MACE-MPA-0 (machine-learned potential) predicts that Ni3Pb (Pm-3m) has a unit-cell volume of 55.05 Å³, a number of formula units Z of 1 and a volume per atom of 13.76 Å³.